Crystal	Space group	Method	Result
CaIn2O4	P21/m	PBEsol	unit cell volume 197.4 Å³; number of formula units Z 2
Ti3Fe2Pt	P4/mmm	rSCAN	unit cell volume 81.88 Å³; number of atoms in the cell 6
Ac5RuS4	No. 87	r2SCAN	unit cell volume 581.8 Å³; number of formula units Z 2
AlCInTi2	No. 123	LDA	unit cell volume 70.44 Å³; number of formula units Z 1
InGa4P2Bi3	R3m	PET-MAD-S 1.6 (machine-learned potential)	unit cell volume (hexagonal axes, Z = 3) 848.2 Å³
ZrRuAl	Cmcm	PBEsol	unit cell volume 201.9 Å³; number of atoms in the cell 12; volume per atom 16.82 Å³
C18H19F2FeN6O3S2	No. 9	r2SCAN+rVV10	unit cell volume 2053 Å³; number of formula units Z 4
GeSeTe	No. 11	vdW-DF3-opt2	unit cell volume 160.6 Å³; number of formula units Z 2
In2Nb	No. 129	r2SCAN	unit cell volume 135.9 Å³; number of formula units Z 2; volume per atom 22.65 Å³
HgNaSe	No. 12	optB88-vdW	unit cell volume (Z = 4) 343.3 Å³
Ga3O6Y	No. 33	r2SCAN	unit cell volume (40 atoms) 496.0 Å³
CeN4Nb2	No. 63	r2SCAN	unit cell volume (Z = 4) 338.8 Å³
Yb2Tl	Pnma	r2SCAN	unit cell volume (Z = 4) 352.7 Å³
AgAl4Cu	No. 123	PBE	unit cell volume (6 atoms) 107.8 Å³
LuZr2N3	I4/mmm	PBEsol	unit cell volume 145.2 Å³; number of atoms in the cell 12
CdHg5Se6	P1	r2SCAN	unit cell volume 327.4 Å³; number of atoms in the cell 12